First-principles data

formula; symmetry; case; method; remark; result
As2 Cl1 Ga2 H2 I1; R3m; -; HSE06+D3; -; calculated bandgap 1.41 eV
CuAu4Zn2Sn intermetallic; R-3m; -; DFT (r2SCAN); -; "unscreened Drude plasma frequency ħω_p 7.64 eV; unscreened plasma energy (minimum over polarisation directions) 7.52 eV; energy of the lowest plasmon mode 11.23 eV; quasi-static Q_LSPR (−ε_1/ε_2) at 633 nm 2.0; solar energy absorption of an opaque layer 17 %; luminous transmittance of a 10 nm thick film 30 %"
Bi2GeS4; R-3m; -; hybrid DFT (HSE06); -; calculated lowest direct bandgap 1.22 eV
Rb3Ag2FeCl9 (rubidium silver iron chloride); P-3m1; -; hybrid DFT (HSE06); -; calculated bandgap 0.00 eV
FeSbS; P21/c; Fe vacancy; r²SCAN with HSE06 band edges; further charges may be stable; "number of singly occupied orbitals in the +1 charge state 1; number of singly occupied orbitals in the 0 charge state 2; number of singly occupied orbitals in the -1 charge state 3; number of singly occupied orbitals in the -2 charge state 2"
HfAuZn4; P6/mmm; -; OFR2; -; formation energy from the elements -0.23 eV atom⁻¹
Ba5Ga6H2 (barium gallium hydride); P-3c1; -; DFT (r2SCAN); -; "formation energy relative to the convex hull 0.0 meV atom⁻¹; cohesive energy 3.05 eV atom⁻¹; ρ_calc 4.85 g/cc"
Li2Mg5H12; C2/m; -; DFT (r2SCAN); -; "formation energy relative to the convex hull 68 meV atom⁻¹; cohesive energy 2.33 eV atom⁻¹; ρ_calc 1.41 g/cc"
CaAg2F6; P-1; -; r²SCAN+rVV10; -; "mean atoms-in-molecules (AIM) basin volume for Ag 14.9 Å^3; mean atoms-in-molecules (AIM) basin volume for Ca 11.4 Å^3; mean atoms-in-molecules (AIM) basin volume for F 13.3 Å^3"
Sc3Ni2Ga; P4/mmm; (110) surface, 11.2 Å film; PET-OMat-S (machine-learned potential); -; surface energy 1.19 J m-2
Ba4 Cl1 F1 N2; R-3m; -; hybrid DFT (HSE06); -; lowest optical-branch frequency at the BZ center (negative for an imaginary mode) 25.32 cm^-1
KPbCr2F9 (potassium lead chromium fluoride); Pnma; -; r²SCAN+U; -; "N_V (300 K) 1.2e+21 per cm³; VB1–VB2 splitting in the spin channel of the VBM 0.00 eV; splitting between the highest spin-up and highest spin-down valence states 0.02 eV"